Calculations on amorphous Hf0.53Zr0.26Al0.13Ba0.08O1.17N0.46 with r²SCAN+rVV10 (remark: a learned potential made the glass) yield a Cahill-Pohl minimum thermal conductivity at 300 K of 0.93 W/(m K), a Cahill-Pohl minimum thermal conductivity at high temperature of 1.0 W/(m K), a longitudinal speed of sound of 5.13 km/s and a transverse speed of sound of 2.69 km/s. With r²SCAN+rVV10, we obtain for amorphous Si33H28N28C11 at 2.725 g/cm³ (remark: a learned potential made the glass) a Cahill-Pohl minimum thermal conductivity at 300 K of 1.7 W/(m K), a Cahill-Pohl minimum thermal conductivity at high temperature of 2.6 W/(m K), a longitudinal speed of sound of 9.43 km/s and a transverse speed of sound of 5.44 km/s. Calculations on amorphous P10Te90 with r²SCAN+rVV10 (remark: a learned potential made the glass; its conductivities tend to be high) yield a Cahill-Pohl minimum thermal conductivity at 300 K of 0.23 W/(m K), a Cahill-Pohl minimum thermal conductivity at high temperature of 0.24 W/(m K), a longitudinal speed of sound of 2.21 km/s and a transverse speed of sound of 1.18 km/s. With r²SCAN+rVV10, we obtain for amorphous Al54La46 oxide (remark: a learned potential made the glass) a Cahill-Pohl minimum thermal conductivity at 300 K of 0.93 W/(m K), a Cahill-Pohl minimum thermal conductivity at high temperature of 1.0 W/(m K), a longitudinal speed of sound of 5.34 km/s and a transverse speed of sound of 2.78 km/s.